compound & space group & theory & formation energy from the elements [eV/atom] \\
\hline
orthorhombic BAl$_3$N$_2$As$_2$ & Cmm2, No. 35 & r2SCAN & -0.5 \\
trigonal AlInPAs & P3m1, No. 156 & PBEsol & -0.3 \\
C5H9NO2 & P212121 & r²SCAN+rVV10 & -0.4 \\
trigonal intermetallic Ca$_2$PdAu$_3$Cd$_2$ & P3m1, No. 156 & r2SCAN & -0.6 \\
Ca5Zr3Ge6SiTeO28 & P1 & r2SCAN & -2.6 \\
rhombohedral strontium calcium arsenide (Sr$_7$CaAs$_4$) & R3m, No. 160 & HSE06 & -1.0 \\
orthorhombic scandium lithium silver sulfide (Sc$_2$LiAgS$_4$) & Ima2, No. 46 & MACE-MPA-0+D3(BJ) (machine-learned potential) & -1.6 \\
ThRhBi & F-43m & r²SCAN+rVV10 & -1.0 \\
trigonal barium palladium scandium oxide (Ba$_3$Pd$_2$ScO$_9$) & P-3m1, No. 164 & r2SCAN & -2.1 \\
triclinic C$_{20}$H$_{13}$N$_3$S & P-1, No. 2 & r²SCAN+rVV10 & 0.1 \\
orthorhombic Al$_2$GaP$_2$Sb & Imm2, No. 44 & PBEsol & -0.3 \\
monoclinic SnTiHfSe$_5$S & Cm, No. 8 & rev-vdW-DF2 & -1.0 \\
Rb2ErInI6 & R-3 & r²SCAN+rVV10 & -1.4 \\
cubic intermetallic Sc$_2$RhPt & Fm-3m, No. 225 & r2SCAN & -1.2 \\
monoclinic Ag$_6$S$_2$F & C2/m, No. 12 & r2SCAN & -0.3 \\
orthorhombic intermetallic Y$_2$Zn$_2$Al$_3$ & Cmcm, No. 63 & r2SCAN & -0.5 \\